Calculated properties

Q: What does r²SCAN+rVV10 give for the Fd-3m silicon(110)/C2/m SrBi₂O₄(100) interface?
A: The ideal work of separation is 0.725 J/m2, the minimum interfacial distance is 1.62 Å and the interfacial dipole energy is 1.69 eV.